We ran HSE06 + SOC on the interface of Al0.5625Ga0.4375N with In0.125Al0.125Ga0.75N on GaN(0001) and found that its electron barrier from the first layer into the second is -0.863 eV, its calculated first layer's gap is 4.217 eV and its calculated second layer's gap is 2.932 eV.
When the interface of In0.4375Ga0.5625As with In0.5Ga0.5P on GaAs(001) is calculated with HSE06 + SOC, the electron barrier from the first layer into the second is 0.529 eV, the hole barrier from the first layer into the second is 0.626 eV, the calculated first layer's gap is 0.784 eV and the calculated second layer's gap is 1.94 eV.
We ran a dielectric-dependent hybrid + SOC on the interface of calcium stannate with lead titanate on Sr0.5Pb0.5Sn0.5Ti0.5O3(001) (remark: this method failed a lab check: barrier for electrons) and found that its electron barrier from the first layer into the second is -0.588 eV.
When the interface of germanium with Hg0.1875Zn0.5625Mg0.25S on Ge(110) is calculated with HSE06 + SOC (remark: this method failed a lab check: barrier for electrons), the electron barrier from the first layer into the second is -0.278 eV.
We ran HSE06 + SOC on the interface of GaAs0.1875P0.8125 with AlAs0.125P0.875 on GaP(001) and found that its electron barrier from the first layer into the second is -0.604 eV, its hole barrier from the first layer into the second is 0.635 eV, its calculated first layer's gap is 2.042 eV and its calculated second layer's gap is 2.074 eV.
When Al0.625Ga0.375As0.1875Sb0.8125/GaAs0.1875Sb0.8125 on InP0.625Sb0.375(001) is calculated with HSE06 + SOC, the electron barrier from the first layer into the second is -0.625 eV, the hole barrier from the first layer into the second is -0.313 eV, the calculated first layer's gap is 1.272 eV and the calculated second layer's gap is 0.334 eV.
When the interface of In0.5Ga0.5As with GaAs0.1875Sb0.8125 on InP(001) is calculated with HSE06 + SOC, the electron barrier from the first layer into the second is 0.642 eV, the hole barrier from the first layer into the second is -0.664 eV, the calculated first layer's gap is 0.652 eV and the calculated second layer's gap is 0.630 eV.
We ran a dielectric-dependent hybrid + SOC on the interface of yttrium indium oxide with potassium tantalate on KTaO3(001) (remark: this method failed a lab check: barrier for electrons) and found that its electron barrier from the first layer into the second is -1.239 eV.
We ran HSE06 + SOC on the interface of zinc telluride with magnesium sulfide on CdS(110) and found that its electron barrier from the first layer into the second is -0.400 eV, its hole barrier from the first layer into the second is 2.52 eV, its calculated first layer's gap is 1.89 eV and its calculated second layer's gap is 4.00 eV.
We ran HSE06 + SOC on the interface of Al0.0625Ga0.9375As0.25P0.75 with gallium phosphide on GaP(001) and found that its electron barrier from the first layer into the second is 0.045 eV, its hole barrier from the first layer into the second is 0.180 eV, its calculated first layer's gap is 1.993 eV and its calculated second layer's gap is 2.218 eV.
When the interface of gallium antimonide with In0.5625Al0.4375As0.5625Sb0.4375 on GaSb(001) is calculated with HSE06 + SOC, the electron barrier from the first layer into the second is -0.189 eV, the hole barrier from the first layer into the second is 0.496 eV, the calculated first layer's gap is 0.589 eV and the calculated second layer's gap is 0.896 eV.
We ran HSE06 + SOC on the interface of germanium with Si0.03125Ge0.96875 on Ge(001) and found that its electron barrier from the first layer into the second is -0.00290 eV, its hole barrier from the first layer into the second is 0.0199 eV, its calculated first layer's gap is 0.716 eV and its calculated second layer's gap is 0.733 eV.
We ran HSE06 + SOC on the interface of GaAs0.625P0.375 with gallium arsenide on GaAs(110) and found that its electron barrier from the first layer into the second is -0.123 eV, its hole barrier from the first layer into the second is -0.121 eV, its calculated first layer's gap is 1.55 eV and its calculated second layer's gap is 1.30 eV.
We ran HSE06 + SOC on the interface of In0.4375Ga0.5625As with Al0.625Ga0.375As0.625Sb0.375 on GaAs(001) and found that its electron barrier from the first layer into the second is 0.576 eV, its hole barrier from the first layer into the second is -0.0651 eV, its calculated first layer's gap is 0.784 eV and its calculated second layer's gap is 1.30 eV.
We ran HSE06 + SOC on MgS0.875Se0.125/Cd0.0625Mg0.9375S0.5625Se0.4375 on GaAs(001) and found that its electron barrier from the first layer into the second is -0.182 eV, its hole barrier from the first layer into the second is -0.434 eV, its calculated first layer's gap is 4.234 eV and its calculated second layer's gap is 3.619 eV.
We ran HSE06 + SOC on the interface of In0.4375Ga0.5625As with AlAs0.625Sb0.375 on GaAs(001) and found that its electron barrier from the first layer into the second is 0.418 eV, its calculated first layer's gap is 0.784 eV and its calculated second layer's gap is 1.18 eV.
When the interface of indium arsenide with InP0.8125Sb0.1875 on InAs(001) is calculated with HSE06 + SOC, the electron barrier from the first layer into the second is 0.390 eV, the hole barrier from the first layer into the second is 0.006 eV, the calculated first layer's gap is 0.300 eV and the calculated second layer's gap is 0.696 eV.
When the interface of Al0.4375Ga0.5625As with In0.1875Al0.8125As on AlP0.75Sb0.25(001) is calculated with HSE06 + SOC, the electron barrier from the first layer into the second is -0.259 eV, the hole barrier from the first layer into the second is 0.162 eV, the calculated first layer's gap is 1.925 eV and the calculated second layer's gap is 1.829 eV.
We ran HSE06 + SOC on the interface of gallium antimonide with Hg0.0625Zn0.9375Te on InAs(110) (remark: this method failed a lab check: barrier for electrons) and found that its electron barrier from the first layer into the second is 0.451 eV.
We ran HSE06 + SOC on the interface of Zn0.3125Mg0.6875S0.6875Se0.3125 with Zn0.8125Mg0.1875Se on GaAs(001) and found that its electron barrier from the first layer into the second is -0.292 eV, its hole barrier from the first layer into the second is -0.799 eV, its calculated first layer's gap is 3.581 eV and its calculated second layer's gap is 2.490 eV.
We ran HSE06 + SOC on the interface of In0.1875Al0.8125As0.1875Sb0.8125 with In0.3125Al0.6875As0.25Sb0.75 on GaSb(001) and found that its electron barrier from the first layer into the second is -0.114 eV, its hole barrier from the first layer into the second is -0.0510 eV, its calculated first layer's gap is 1.46 eV and its calculated second layer's gap is 1.29 eV.
When β-Al0.25In0.25Ga1.5O3/β-Al0.25Ga1.75O3 on β-Al0.25Ga1.75O3(010) is calculated with a dielectric-dependent hybrid + SOC, the electron barrier from the first layer into the second is 0.254 eV, the calculated first layer's gap is 5.039 eV and the calculated second layer's gap is 5.310 eV.
We ran HSE06 + SOC on the interface of AlAs0.8125Sb0.1875 with Al0.3125Ga0.6875As0.8125Sb0.1875 on InP(001) and found that its electron barrier from the first layer into the second is -0.055 eV, its hole barrier from the first layer into the second is -0.361 eV, its calculated first layer's gap is 1.491 eV and its calculated second layer's gap is 1.075 eV.
When the interface of Al0.5Ga0.5N with In0.125Al0.125Ga0.75N on GaN(0001) is calculated with HSE06 + SOC, the electron barrier from the first layer into the second is -0.767 eV, the calculated first layer's gap is 4.121 eV and the calculated second layer's gap is 2.932 eV.
We ran a dielectric-dependent hybrid + SOC on the interface of LaSc0.5In0.5O3 with Ba0.5Pb0.5ZrO3 on LaSc0.5In0.5O3(001) (remark: this method failed a lab check: barrier for electrons) and found that its electron barrier from the first layer into the second is -1.631 eV.
When β-Al0.25Ga1.75O3/β-AlIn0.5Ga0.5O3 on β-Ga2O3(−201) is calculated with a dielectric-dependent hybrid + SOC, the electron barrier from the first layer into the second is 0.132 eV, the calculated first layer's gap is 5.247 eV and the calculated second layer's gap is 5.128 eV.
We ran HSE06 + SOC on the interface of In0.1875Al0.6875Ga0.125N with gallium nitride on ZnO(0001) and found that its electron barrier from the first layer into the second is -0.285 eV, its calculated first layer's gap is 3.688 eV and its calculated second layer's gap is 3.036 eV.
When the interface of AlP0.875Sb0.125 with AlAs0.5625P0.4375 on GaP(001) is calculated with HSE06 + SOC, the electron barrier from the first layer into the second is 0.104 eV, the hole barrier from the first layer into the second is 0.176 eV, the calculated first layer's gap is 1.525 eV and the calculated second layer's gap is 1.806 eV.
When the interface of potassium tantalate with K0.5Na0.5Ta0.75Nb0.25O3 on SrTiO3(001) is calculated with a dielectric-dependent hybrid + SOC (remark: this method failed a lab check: barrier for electrons), the electron barrier from the first layer into the second is -0.063 eV.
When the interface of KTa0.5Nb0.5O3 with barium titanate on La0.5Bi0.5ScO3(001) is calculated with a dielectric-dependent hybrid + SOC (remark: this method failed a lab check: barrier for electrons), the electron barrier from the first layer into the second is 0.107 eV.
We ran HSE06 + SOC on the interface of Al0.75Ga0.25N with aluminum nitride on GaN(0001) and found that its electron barrier from the first layer into the second is 0.448 eV, its calculated first layer's gap is 4.544 eV and its calculated second layer's gap is 5.080 eV.
We ran a dielectric-dependent hybrid + SOC on β-Al1.5In0.5O3/β-Al0.5Ga1.5O3 on β-Al1.5In0.5O3(001) and found that its electron barrier from the first layer into the second is -0.395 eV, its calculated first layer's gap is 6.105 eV and its calculated second layer's gap is 5.385 eV.